DFT results

infinite-layer CaCuO2 by r2SCAN meta-GGA -> mass density 4.85 g/cm^3, E_coh per atom 4.92 eV/atom
MoCu (space group P4/mmm) by GGA-PBEsol -> mass density 9.927 g/cm^3, average nearest-neighbor distance ⟨dNN⟩ 2.563 Å, cell parameter a 2.563 Å, length of lattice vector c 4.062 Å, avg. NN distance at the Mo site (12 neighbors) 2.669 Å
Ba2NiIrO6 (space group R-3m) by r2SCAN meta-GGA -> mass density 7.64 g/cm^3, E_coh per atom 5.21 eV/atom
Cs3AuPb2Ge2 (space group Pmmn) by r2SCAN+rVV10 -> mass density 6.18 g/cm^3, energy above the convex hull of competing phases 26 meV/atom, E_coh per atom 2.89 eV/atom
Li2FeO3 (space group Cc) by r2SCAN+U -> mass density 3.90 g/cm^3
HgPt2I6 (space group P21/c) by r2SCAN+rVV10 -> mass density 6.75 g/cm^3, E_coh per atom 2.59 eV/atom
SnBiAsTe (space group R-3m) by r2SCAN+rVV10 -> mass density 7.63 g/cm^3, energy above the convex hull of competing phases 25 meV/atom, E_coh per atom 3.03 eV/atom, total density of states (TDOS) at EF 0.03 per eV per atom
MgZn2P2 (space group P63mc) by r2SCAN meta-GGA -> mass density 3.72 g/cm^3, energy above the convex hull of competing phases 28 meV/atom, E_coh per atom 2.74 eV/atom